Crystal, Space group, Case, expt., Method, Remark, Result
"amorphous SiO2/largely crystalline HfO2 with an oxide layer of Mo, at 10.9×10¹⁴ cations/cm²", -, -, -, r²SCAN with HSE06's opening, a learned potential made the glass; this method failed its lab check, theoretical energy gap of the slab 2.788 eV
cubic Cr4NbTi, "F-43m, no. 216", -, -, SCAN, doubtful: it includes the strain energy of another functional's geometry, formation enthalpy -0.08 eV atom⁻¹
trigonal Cu2Mg2Ba3Sb4, "P-3m1, no. 164", -, -, r²SCAN+rVV10, -, m*_DOS (electrons) 1.6 m_e; CB effective density of states at 300 K 5e+19 per cm³; CB1–CB2 separation 0.04 eV; hole mass 0.27 m_e; density of states effective mass of holes 0.61 m_e; VB effective density of states at 300 K 1.2e+19 per cm³
cubic Y3AsSe3, "Pm-3m, no. 221", (110)-oriented surface, -, r²SCAN+rVV10, -, surface formation energy 0.86 J/m2
monoclinic NpRb2O2F4, "C2/m, no. 12", -, -, r²SCAN, -, magnetic moment 0.11 μB per atom
monoclinic caesium sulfamate (CsNH2SO3), "P21/c, no. 14", -, -, r²SCAN, -, root-mean-square displacement of oxygen atoms along a at 298 K 0.168 Å; √⟨u_b²⟩ of O at 298 K 0.175 Å; rms displacement of O along c at 298 K 0.180 Å
tetragonal Cu2SrGe2, "I4/mmm, no. 139", -, -, r²SCAN, -, bulk modulus 80 GPa
Zn7SeS5Te, Cm, -, -, PBEsol, -, bulk modulus 71 GPa
monoclinic Re2RbO2F9, "P2/c, no. 13", -, -, HSE06, -, theoretical electronic band gap 3.13 eV
GdCu2, Imma, +3% biaxial strain in the (001) plane, -, SevenNet-l3i5 (machine-learned potential), -, energy relative to the unstrained structure 7.547 meV per atom; average in-plane stress (tensile positive) 2.191 GPa
PrIr3B2, P6/mmm, -, -, r²SCAN, "metallic, and in good metals electrons carry most of the heat", Pugh ratio (K/G) 3.02; longitudinal wave velocity 4.73 km/s; shear sound velocity 2.27 km/s; average acoustic velocity 2.55 km/s; Debye temp. 316 K; minimum lattice thermal conductivity κ_min 0.90 W m-1 K-1
monoclinic rubidium bichromate (Rb2Cr2O7), "C2/c, no. 15", -, "Rb2Cr2O7 (triclinic, P-1): density 3.125 g/cm³", r²SCAN, -, D_calc 3.29 g/cm3; formation energy with respect to competing phases -30 meV per atom; atomisation energy per atom 4.61 eV atom⁻¹